DFT results

formula  system  theory  longest distance from Ru to its first shell of neighbours [Å]  strain normal to the (100) plane [%]
marcasite-type ruthenium diarsenide  -0.75% isotropic strain within the (100) plane  PBEsol  2.465  0.526